DFT results

Cs2AuH [R-3m] by r2SCAN meta-GGA => volume of the conventional unit cell (hexagonal axes) 479.2 Å³, number of atoms in the cell 12
Y2ZrN3 [I4/mmm] by DFT-LDA => cell volume (12 atoms) 156.7 Å³, volume per atom 13.06 Å³
hexagonal CoCu [P-6m2] by DFT (PBE) => cell volume V 91.36 Å³, number of formula units Z 4
hexagonal TaN [P63/mmc] by DFT (PBEsol) => unit cell volume (4 atoms) 42.49 Å³
orthorhombic CuZn3 [Cmcm] by r2SCAN meta-GGA => unit cell volume 210.9 Å³, number of atoms in the cell 16
cubic Cr3Co4CuO12 [Im-3] by PBE+U => volume of the unit cell (40 atoms) 373.2 Å³
tetragonal PdAuIn4 [P4/mmm] by PET-OMat-S (machine-learned potential) => volume of the unit cell (Z = 1) 141.5 Å³
triclinic C2ClNO [P-1] by vdW-DF-cx => unit cell volume 160.2 Å³, number of atoms in the cell 10
monoclinic BaCuSeI [Cc] by r²SCAN+rVV10 => cell volume 499.7 Å³, number of atoms in the cell 16, volume per atom 31.23 Å³
Ti3Ge2 [P4/mbm] by DFT (PBEsol) => volume of the unit cell (10 atoms) 156.4 Å³
hexagonal Hf6FeTe2 [P-62m] by r2SCAN meta-GGA => unit cell volume 183.5 Å³, number of atoms in the cell 9
Nb12GaGe3 [Fm-3] by r2SCAN meta-GGA => unit cell volume (64 atoms) 1093 Å³